TPSS gives the (001) surface of rock-salt AgCl (Fm-3m) (8.2 Å film) an E_vac − E_VBM of 5.4 eV. As measured, AgCl (Fm-3m) has a surface ionisation energy of 7.55 eV (UPS). r²SCAN+rVV10 gives the BaSrSnSe4 (010) surface (Ama2) (top layer half a plane of Ba, then Se, from the bulk band edges) an E_vac − E_VBM of 4.6 eV. r²SCAN predicts that the Sn3GeO5 (101) surface (P21) (top layer Sn, then Sn and 2 O, from the bulk band edges) has an E_vac − E_VBM of 5.0 eV. HSE gives the (10-1) face of Gd(SO4)(OH) (P21/c) (top layer O (out of O4H2), then O (out of GdO), S, O, Gd (out of GdO), O, O3H2 (out of O4H2) and O, from the bulk band edges) an E_vac − E_VBM of 8.9 eV. r²SCAN predicts that the Li3Ag2AuGa4Al2O12 (001) surface (C2/m) has an E_vac − E_VBM of 2.7 eV. HSE predicts that the (110) surface of Sr3CuIrO6 (C2/c) (ending in O over Sr, from the bulk band edges) has an E_vac − E_VBM of 4.1 eV. HSE predicts that the Ag2CuAsS4 (101) surface (I-4) (top layer half a plane of Ag, then S, from the bulk band edges) has an E_vac − E_VBM of 5.7 eV. HSE predicts that the Pb3Bi2S6 (001) surface (C2/m) (top layer S, then Pb, from the bulk band edges) has an E_vac − E_VBM of 5.4 eV. GGA-PBEsol predicts that the Cs2SrZn2S4 (010) surface (C2/m) (t_film = 8.1 Å) has an E_vac − E_VBM of 4.2 eV. r²SCAN+U gives the Cr2Te4O11 (001) surface (P21/c) (top layer O, then O and Te, from the bulk band edges) an E_vac − E_VBM of 6.1 eV. r²SCAN predicts that the BaCaCoN2 (001) surface (P4/nmm) has an E_vac − E_VBM of 1.1 eV. r²SCAN+D3(BJ) predicts that the NaAuC2 (110) surface (P4/mmm) (t_film = 7.9 Å) has an E_vac − E_VBM of 5.5 eV. r²SCAN+rVV10 gives the (001) surface of orthorhombic CsO4I (Pnma) (14.4 Å film) an E_vac − E_VBM of 7.6 eV. HSE predicts that the Cs2AgAuTe2 (11-20) surface (P-6m2) (t_film = 4.7 Å) has an E_vac − E_VBM of 4.2 eV. r²SCAN+U gives the (010) surface of Cr2SiO4 (Fddd) (ending in CrO2 over Si, from the bulk band edges) an E_vac − E_VBM of 6.0 eV. HSE predicts that the K2NaFeO3 (111) surface (Cmme) (top layer KNa, then O, from the bulk band edges) has an E_vac − E_VBM of 4.1 eV.